Computed values

ZnRuO4 (Cmmm), (131) surface by r2SCAN meta-GGA -> E_vac − EF 6.3 eV
ZrSe5 (Cmcm), sheet, 1 layer by vdW-DF2 (remark: doubtful) -> E_vac − EF 5.6 eV
Li3Pd intermetallic (Fm-3m), (110) face by r2SCAN meta-GGA -> E_vac − EF 3.2 eV
WMoTc2 intermetallic (Fm-3m), (221) face by r2SCAN meta-GGA -> E_vac − EF 4.3 eV
La3Ru2Cu4 intermetallic (C2/m), (010) face, 8.4 Å film by DFT (PBEsol) -> E_vac − EF 3.5 eV
Fe2Ni7 intermetallic (P-31m), (0001) face, 6.0 Å film by HSE06 hybrid DFT -> E_vac − EF 4.1 eV
CaNiAl intermetallic, (010) thin film, about 8 Å thick (on the ordered crystal's own axes), with Co for the outermost Ni by HSE06 hybrid DFT (remark: doubtful: the result may owe much to the strain of another method's geometry) -> E_vac − EF 2.9 eV
Ba4IrCuZn2 intermetallic (P-6m2), (0001) face, Ba termination above CuZn by r2SCAN+rVV10 -> E_vac − EF 2.6 eV